Calculated properties

When copper silver bromide (Cu3AgBr4) (#215) is calculated with MS0, the unit-cell volume (Z = 1) is 195.0 Å³.
When Mg4O8SiSn (#216) is calculated with r²SCAN, the unit cell volume is 579.7 Å³ and the number of formula units Z is 4.
We ran r²SCAN on palladium platinum fluoride (PdPtF6) (#148) and found that its conventional cell volume (hexagonal axes, Z = 3) is 314.4 Å³.
We ran r²SCAN+rVV10 on rubidium gallium arsenide (Rb5GaAs2) (#166) and found that its volume of the conventional unit cell (hexagonal axes, Z = 3) is 1371 Å³.
We ran r²SCAN on O2RbSb (#15) and found that its volume of the conventional unit cell is 337.5 Å³ and its number of formula units Z is 4.
When chalcopyrite zinc silicon phosphide (#122) is calculated with r²SCAN, the cell volume V is 302.7 Å³, the number of formula units Z is 4 and the volume per atom is 18.92 Å³.
We ran GGA-PBE on Lu7Ni2 (C2/c) and found that its cell volume (36 atoms) is 889.6 Å³.
We ran HSE06 on Au4Al2Sn3BiSb2 (I-42m) and found that its cell volume is 585.1 Å³ and its number of formula units Z is 2.
We ran r²SCAN+U on silver magnesium nickel oxide (AgMg11Ni12O24) (#8) and found that its volume of the conventional unit cell (96 atoms) is 897.6 Å³.
We ran GGA-PBE on ordered Cs0.2Li0.8F (#111) and found that its volume of the unit cell is 152.4 Å³ and its number of atoms in the cell is 10.
When intermetallic Cu2AgSn (#225) is calculated with SevenNet-l3i5 (machine-learned potential), the unit cell volume (Z = 4) is 259.1 Å³ and the volume per atom is 16.20 Å³.
We ran r²SCAN on Ti3NbO (Pm-3m) and found that its volume of the unit cell is 72.25 Å³ and its number of atoms in the cell is 5.
When intermetallic Pt2Cu4Zn (#12) is calculated with r²SCAN, the cell volume (14 atoms) is 180.6 Å³.
We ran r²SCAN on cobalt platinum oxide (CoPt3O6) (#11) and found that its unit cell volume is 232.4 Å³ and its number of formula units Z is 2.
When C3MoSiZr (#156) is calculated with PET-OMat-S (machine-learned potential), the unit-cell volume (12 atoms) is 159.1 Å³.
When titanium monotelluride (#62) is calculated with GGA-PBEsol, the conventional cell volume (8 atoms) is 164.8 Å³.
We ran r²SCAN on As2S2Se (Pnnm) and found that its conventional cell volume (10 atoms) is 233.1 Å³.
When Ge2HfO8Zr (#89) is calculated with GGA-PBEsol, the volume of the conventional unit cell is 121.9 Å³ and the number of formula units Z is 1.
When GdRu3B2 (P6/mmm) is calculated with r²SCAN, the unit cell volume (6 atoms) is 78.96 Å³.
When intermetallic MnAlIn (#74) is calculated with PET-OMat-S (machine-learned potential) (remark: not the ground state), the unit cell volume is 221.8 Å³ and the number of atoms in the cell is 12.
We ran r²SCAN+rVV10 on Nb2MoS6 (C2/m) and found that its unit cell volume (Z = 2) is 351.5 Å³ and its volume per atom is 19.53 Å³.
When manganese mercury chloride (MnHgCl2) (#12) is calculated with HISS, the cell volume V is 244.2 Å³ and the number of formula units Z is 2.
When lead tin zinc selenide (Pb2SnZnSe4) (#6) is calculated with GGA-PBEsol, the unit cell volume is 240.0 Å³, the number of formula units Z is 1 and the volume per atom is 30.00 Å³.
We ran GGA-PBEsol on Cd4HgSe2Te3 (R3m) and found that its unit cell volume (hexagonal axes) is 956.0 Å³ and its number of formula units Z is 3.